Simulation summary

Q: What does r²SCAN give for BaSr₂Ga₄ (Immm)?
A: The states at the Fermi level per eV per atom of its element (Ba 5d) is 0.67, the states at the Fermi level per eV per atom of its element (Sr 4d) is 0.57, the states at the Fermi level per eV per atom of its element (Ga 4s) is 0.008 and the states at the Fermi level per eV per atom of its element (Ga 4p) is 0.78.

Task: estimate the r²SCAN result for Ti₅SbP₂ (I4/mcm).
Answer: states at the Fermi level per eV per atom of its element (Ti 3d) 0.65, states at the Fermi level per eV per atom of its element (Sb 5s) 0.006, states at the Fermi level per eV per atom of its element (Sb 5p) 0.036 and states at the Fermi level per eV per atom of its element (P 3p) 0.059

Q: What does r²SCAN give for Sc₂AsS (R-3m)?
A: The states at the Fermi level per eV per atom of its element (Sc 3d) is 0.64, the states at the Fermi level per eV per atom of its element (As 4s) is 0.003, the states at the Fermi level per eV per atom of its element (As 4p) is 0.074 and the states at the Fermi level per eV per atom of its element (S 3p) is 0.057.

Task: estimate the r²SCAN result for Sr₄PdSn (C2/c).
Answer: states at the Fermi level per eV per atom of its element (Sr 4d) 0.48, states at the Fermi level per eV per atom of its element (Pd 4d) 0.060, states at the Fermi level per eV per atom of its element (Sn 5s) 0.018 and states at the Fermi level per eV per atom of its element (Sn 5p) 0.40

Q: What does r²SCAN give for SrCaPd₂Zn (Imm2)?
A: The states at the Fermi level per eV per atom of its element (Sr 4d) is 0.53, the states at the Fermi level per eV per atom of its element (Ca 3d) is 0.33, the states at the Fermi level per eV per atom of its element (Pd 4d) is 0.11 and the states at the Fermi level per eV per atom of its element (Zn 3d) is 0.008.

Task: estimate the r²SCAN result for HfZrPd2 (Pmc21).
Answer: states at the Fermi level per eV per atom of its element (Hf 5d) 0.92, states at the Fermi level per eV per atom of its element (Zr 4d) 1.08 and states at the Fermi level per eV per atom of its element (Pd 4d) 0.14

Task: estimate the r²SCAN result for La₂InAl₂ (P4/mbm).
Answer: states at the Fermi level per eV per atom of its element (La 5d) 1.12, states at the Fermi level per eV per atom of its element (La 4f) 0.10, states at the Fermi level per eV per atom of its element (In 5s) 0.058, states at the Fermi level per eV per atom of its element (In 5p) 0.25 and states at the Fermi level per eV per atom of its element (Al 3p) 0.72

Task: estimate the r²SCAN result for SrTiRh (P4/nmm).
Answer: states at the Fermi level per eV per atom of its element (Sr 4d) 0.63, states at the Fermi level per eV per atom of its element (Ti 3d) 1.59 and states at the Fermi level per eV per atom of its element (Rh 4d) 0.26

Task: estimate the r²SCAN+rVV10 result for K₄InNp₃Se₈ (R-3m).
Answer: states at the Fermi level per eV per atom of its element (In 5s) 0.036, states at the Fermi level per eV per atom of its element (In 5p) 0.003, states at the Fermi level per eV per atom of its element (Np 6d) 0.015, states at the Fermi level per eV per atom of its element (Np 5f) 0.45 and states at the Fermi level per eV per atom of its element (Se 4p) 0.035

Task: estimate the r²SCAN result for Nb₃WRe (Cmcm).
Answer: states at the Fermi level per eV per atom of its element (Nb 4d) 0.38, states at the Fermi level per eV per atom of its element (W 5d) 0.57 and states at the Fermi level per eV per atom of its element (Re 5d) 0.42

Task: estimate the r²SCAN+rVV10 result for Ba₂InSnS₅ (Cmc2₁).
Answer: states at the Fermi level per eV per atom of its element (Ba 5d) 0.038, states at the Fermi level per eV per atom of its element (In 5s) 0.25, states at the Fermi level per eV per atom of its element (In 5p) 0.032, states at the Fermi level per eV per atom of its element (Sn 5s) 0.13, states at the Fermi level per eV per atom of its element (Sn 5p) 0.067 and states at the Fermi level per eV per atom of its element (S 3p) 0.072

Q: What does r²SCAN give for ScNbAl₄ (F-43m)?
A: The states at the Fermi level per eV per atom of its element (Sc 3d) is 0.072, the states at the Fermi level per eV per atom of its element (Nb 4d) is 0.24 and the states at the Fermi level per eV per atom of its element (Al 3p) is 0.014.